{"formula": "monoclinic C8H8F4I2N2", "sg": "P21/c", "xc": "r²SCAN+rVV10 shifted to the HSE06 gap", "refractive index n (λ → ∞)": 1.70, "optical dielectric constant": 2.89, "refractive index at 589 nm": 1.73, "long-wavelength birefringence": 0.324, "Δn at 589 nm": 0.355, "Abbe number": 36}